DFT results

[DFT-r2SCAN] Ag3TiBr2F6 (space group C2/m): heat of formation = -2.0 eV/atom